DFT results

formula & method & result \\
\hline
NbPd3(001) (I4/mmm) deposited on copper cadmium germanium selenide (001) (I-42m) & r²SCAN+rVV10 & minimum interfacial distance 2.55 angstrom; interface dipole -0.22 eV \\
tantalum phosphide (001) (I4_1md) deposited on indium(001) (I4/mmm) & r²SCAN+rVV10 & minimum interfacial distance 3.00 angstrom \\
chromium(100) (Im-3m) deposited on vanadium nitride (100) (Fm-3m) & r²SCAN+rVV10 & minimum interfacial distance 1.95 angstrom; contact potential difference (CPD) 0.02 eV \\
terbium monotelluride (100) (Fm-3m) deposited on tellurium(10-10) (P3_121) & r²SCAN+rVV10 & minimum interfacial distance 2.99 angstrom; interface dipole -1.56 eV \\